Simulation summary

Calculations on NaI3 (I4/mmm) with vdW-DF yield a unit cell volume (8 atoms) of 350.8 Å³.